| Crystal | Symmetry | System | experimental value | Theory | Remark | Result |
|---|---|---|---|---|---|---|
| Zr$_{2}$Ni$_{7}$ | No. 12 | - | - | r²SCAN | - | elastic constant (C11) 326 GPa; elastic constant (C12) 153 GPa; elastic constant (C13) 117 GPa; elastic constant (C22) 318 GPa; elastic constant (C23) 124 GPa; elastic constant (C33) 343 GPa |
| B33 HfPt | No. 63 | - | - | r²SCAN | - | density 16.63 g/cm³; energy above competing phases -139 meV/atom; cohesive energy 7.24 eV/atom; states at Fermi level 0.40 per eV per atom |
| V$_{8}$Al$_{3}$ | No. 12 | - | - | r²SCAN | - | formation energy -0.18 eV/atom |
| La3Pt2CuIn3 | P-62m | - | - | r²SCAN | - | resistivity at 300 K (a) 77 μΩ cm; resistivity at 300 K (c) 22 μΩ cm |
| Al$_{7}$BN$_{8}$ | No. 8 | Mg$_{\mathrm{i}}$ | - | r2SCAN with HSE06 band edges | - | transition level above valence band (+2/+1) 2.93 eV; transition level below conduction band (+2/+1) 2.15 eV |
| La$_{2}$BiSn$_{3}$O$_{6}$Br$_{3}$ | No. 8 | - | - | GGA-PBEsol | - | hole mass (harmonic mean over directions) 1.149 m_e; energy of mixing from LaSnO2Br and BiSnO2Br in the Fmm2 structure -3.709 meV/atom |
| CoPt$_{2}$Pd | No. 123 | uudd state | - | PBEsol+SOC | - | net magnetic moment 0.00 μB/atom |
| Bi<sub>2</sub>IrZr<sub>6</sub> | P-62m, No. 189 | - | - | r²SCAN | - | field gradient's asymmetry (Bi) 0.00 |
| ScMg2Ni9 | R-3m | - | - | r²SCAN | - | magnetisation 0.25 T; spin polarisation at Fermi level -46 % |
| magnesium metastannate (MgSnO$_{3}$) | No. 161 | conduction electrons | - | r2SCAN + SOC | - | highest power factor over relaxation time (300 K) 2.3 ×10¹⁰ W/(m K² s); highest power factor over relaxation time (600 K) 6.5 ×10¹⁰ W/(m K² s); highest power factor over relaxation time (900 K) 12 ×10¹⁰ W/(m K² s) |
| LiBa$_{2}$NpO$_{6}$ | No. 12 | - | - | r2SCAN shifted to the HSE06 gap | - | refractive index at long wavelengths 2.05; electronic permittivity 4.20; refractive index at 589 nm 2.11; birefringence at long wavelengths 0.005; birefringence at 589 nm 0.005; Abbe number 23 |
| SrGeTeO$_{6}$ | No. 163 | - | - | r²SCAN | - | electrons per atom (filled shells, Te 5p) 1.3; band centre from the valence band top (filled shells, Te 5p) -4.66 eV; electrons per atom (filled shells, O 2p) 5.0; band centre from the valence band top (filled shells, O 2p) -1.84 eV |
| MgAu$_{2}$S$_{2}$ | No. 2 | - | - | r2SCAN+rVV10 | - | calculated band gap 2.11 eV |
| K$_{3}$TcO$_{4}$ | No. 31 | - | - | r²SCAN | - | mean Bader basin volume (K) 20.9 Å³; mean Bader basin volume (Tc) 18.7 Å³; mean Bader basin volume (O) 18.2 Å³ |
| TiMnAs | No. 189 | - | - | r2SCAN + SOC | - | orbital moments (spins along c, Ti) -0.005 μB; orbital moments (spins along [210], Ti) -0.004 μB |
| Hf$_{2}$Ni$_{2}$Be$_{15}$ | No. 166 | - | - | r²SCAN | - | quadrupole coupling size (Ni) 13.8 MHz; highest NQR line (Ni) 6.91 MHz |
| carrollite (copper cobalt sulfide) | - | double counting: fixed, kelvin: 600 | - | PBEsol+DMFT at 600 K with a fixed double counting | - | magnetic ions' share of the states at the poorer edge of the gap by DMFT, taken as 0 if there is no gap or a wide band sets it 0.00 % |
| SrPdAu | No. 74 | - | - | r²SCAN | - | shear modulus 33.0 GPa; Young's modulus 87.9 GPa; Poisson ratio 0.33; density 10.1 g/cm³; hydrostatic bulk modulus 86.8 GPa; universal anisotropy index 0.38 |
| Zr$_{3}$GeO$_{8}$ | No. 121 | - | - | r²SCAN | - | shear modulus 64.1 GPa; Young's modulus 175 GPa |
| Pb$_{3}$Cd$_{3}$S$_{5}$Se | No. 1 | V$_{\mathrm{S}}^{0}$ (site 4 of 5), 24-atom simulation cell, with respect to the elemental phases | - | r²SCAN | - | formation energy 2.47 eV |
| Zr$_{2}$MnRu | No. 123 | - | - | r²SCAN | - | interband ε2 (3 eV) 16; interband ε2 (5 eV) 11 |
| PdPtAu$_{2}$ | No. 160 | - | - | r²SCAN | - | states at the Fermi level per eV per atom of its element (Pd 4d) 0.84; states at the Fermi level per eV per atom of its element (Pt 5d) 0.65; states at the Fermi level per eV per atom of its element (Au 5d) 0.087 |
| PtSe$_{2}$ (0001) (P$\bar{3}$m1) deposited on RuAl (111) (Pm$\bar{3}$m) | - | - | - | r2SCAN+rVV10 | - | work of separation 1.92 J/m²; shortest distance across 2.29 Å; contact potential 0.239 eV |
| Cs3AlF6 | R-3 | - | - | r²SCAN | - | energy above hull 8 meV/atom; cohesive energy 4.50 eV/atom; density 4.51 g/cm³ |
| 2H-YCuO2 | P63/mmc | Dy on Y's site, in the growth that favours it most | - | r2SCAN with HSE06 band edges | further charges may be stable | formation energy with Fermi level at valence band top (charge 0) 0.09 eV |
| sternbergite (AgFe$_{2}$S$_{3}$) | - | at a temperature of 300 K | - | r²SCAN | - | median speed (heat carriers along the worst direction) 1.3 km/s; median lifetime (heat carriers along the worst direction) 37 ps |
| Pt$_{2}$Cu$_{5}$Ge | No. 55 | - | - | r²SCAN | - | absorption of a small sphere in water (400 to 700 nm) 20 μm²/μm³; absorption of a small sphere in water (700 to 1350 nm) 3.9 μm²/μm³ |
| GeIrO$_{4}$ | No. 65 | - | - | r²SCAN | - | bulk modulus 267 GPa |
| digallium tritelluride (Ga$_{2}$Te$_{3}$) | No. 9 | - | Ga2Te3 (zinc-blende, F-43m): thermal conductivity = 0.5 W/(m K) (polycrystal, approximate, nearly temperature independent, fully dense, with vacancy planes) | Boltzmann equation in r2SCAN+rVV10 | - | share of the lattice thermal conductivity that is tunnelling between modes at 300 K by the Boltzmann equation in r2SCAN 1.88 %; ratio of the best direction's lattice thermal conductivity to the worst's at 300 K by the Boltzmann equation in r2SCAN 1.44; lattice thermal conductivity in its worst direction at 300 K by the Boltzmann equation in r2SCAN 2.59 W/(m K); mean width of the phonons, as a share of their frequency, at 300 K by the Boltzmann equation in r2SCAN 1.07 %; mean lattice thermal conductivity at 300 K by the Boltzmann equation in r2SCAN 3.22 W/(m K); mean lattice thermal conductivity in r2SCAN with dispersion forces at 300 K in grains of 20 nm 1.08 W/(m K) |
| Mn3Si2Te6 | P-31c | - | - | r2SCAN+rVV10 | - | net magnetic moment 0.45 μB/atom |
| NbN (110)/Cu (001) interface | - | - | - | r2SCAN+rVV10 | - | spacing 1.98 Å |
| barylite-1O (BaBe$_{2}$Si$_{2}$O$_{7}$) | - | Be$_{\mathrm{Si}}$ | - | r2SCAN with HSE06 band edges | further charges may be stable | unpaired electrons (charge 0) 0.00; unpaired electrons (charge -1) 1; unpaired electrons (charge -2) 0.00 |